Computed values

Crystal	Space group	Method	Result
Ti₂BiLaO₆	P4/mmm, No. 123	LAK	cell volume (Z = 1) 127.8 Å³
AgPb4	Ccce	PET-OMAD-S (machine-learned potential)	cell volume 570.4 Å³; number of formula units Z 4
NiAgSr₃O₅	Imm2, No. 44	DFT-r2SCAN	cell volume (Z = 2) 295.2 Å³
Fe₂CuSrF₈	Cmmm, No. 65	DFT-PBEsol	cell volume 323.3 Å³; number of formula units Z 2
Na₅H₃F₂	C2/m, No. 12	PET-MAD-S 1.6 (machine-learned potential)	cell volume (Z = 2) 256.8 Å³
ScInSi2O7	C2	DFT-PBEsol	cell volume 259.5 Å³; number of atoms in the cell 22; volume per atom 11.80 Å³
NiPdCo	I4mm, No. 107	DFT-PBE	cell volume 74.92 Å³; number of formula units Z 2; volume per atom 12.49 Å³
Al₇Sr₆O₁₆	I4̄3d, No. 220	DFT-r2SCAN	cell volume 1884 Å³; number of formula units Z 4; volume per atom 16.24 Å³
CuCsF₂	R3̄m, No. 166	PBEsol+U	cell volume (hexagonal axes, 12 atoms) 199.3 Å³
ScYF₆	Pmn2₁, No. 31	DFT-r2SCAN	cell volume 916.0 Å³; number of atoms in the cell 80
YCu2Se3	C2/m	DFT-r2SCAN	cell volume (Z = 4) 552.2 Å³
Zr₃TeCl₇	P3m1, No. 156	r2SCAN+rVV10	cell volume (11 atoms) 305.1 Å³
hexagonal NbB₂	-	DFT-PBEsol	cell volume (3 atoms) 27.30 Å³; volume per atom 9.098 Å³
Bi₂AlGa	R3m, No. 160	DFT-r2SCAN	cell volume (hexagonal axes, 12 atoms) 386.2 Å³; volume per atom 32.19 Å³
Zr₃₁N₃₂	Pm3̄m, No. 221	DFT-r2SCAN	cell volume (Z = 1) 768.0 Å³
Li₃Sb	Fm3̄m, No. 225	PBE+D3(BJ)	cell volume (16 atoms) 259.0 Å³; volume per atom 16.19 Å³
InGaP2	Cmmm	DFT (LDA)	cell volume 375.3 Å³; number of formula units Z 4; volume per atom 23.46 Å³
Lu₃GaO₆	Cm, No. 8	DFT-PBE	cell volume 275.9 Å³; number of atoms in the cell 20
AlGaIn₂Sb₄	Cm, No. 8	PET-OMat-S (machine-learned potential)	cell volume 530.7 Å³; number of atoms in the cell 16
mullite-type Fe₄Bi₂O₉	-	revPBE	cell volume 432.9 Å³; number of formula units Z 2; volume per atom 14.43 Å³
rhombohedral AlLaO₃	R3̄c, No. 167	PBE+D3	cell volume (hexagonal axes, Z = 6) 330.1 Å³; volume per atom 11.00 Å³
PtI₂Br₂	Cmmm, No. 65	rev-vdW-DF2	cell volume 299.4 Å³; number of atoms in the cell 10; volume per atom 29.94 Å³
NiLi₂As₂	Cmcm, No. 63	PET-OMat-S (machine-learned potential)	cell volume 333.3 Å³; number of formula units Z 4; volume per atom 16.67 Å³
MgZrHg2	P4/mmm	DFT-r2SCAN	cell volume 82.52 Å³; number of formula units Z 1
Ni₂Br₃Cl	P1, No. 1	r2SCAN+rVV10	cell volume 136.5 Å³; number of atoms in the cell 6
LaAcK₂Se₄	P2/m, No. 10	r2SCAN+SOC	cell volume 268.4 Å³; number of formula units Z 1
Al₂RhW	Cmmm, No. 65	DFT-PBEsol	cell volume (Z = 2) 113.6 Å³
AgBS₂	C2/c, No. 15	DFT-PBEsol	cell volume (16 atoms) 307.4 Å³; volume per atom 19.21 Å³
NbSi₂C₃	Imm2, No. 44	PET-OMat-S (machine-learned potential)	cell volume (12 atoms) 140.7 Å³
Ca4Cl3FAt4	I-42m	r2SCAN+D3(BJ)-ATM	cell volume 727.2 Å³; number of formula units Z 2; volume per atom 30.30 Å³
YHfCu4Al2	P-6m2	rVV10	cell volume (8 atoms) 132.6 Å³
Zn₂Cd₂Mg₂S₅O	Cm, No. 8	SevenNet-l3i5 (machine-learned potential)	cell volume 507.3 Å³; number of atoms in the cell 24; volume per atom 21.14 Å³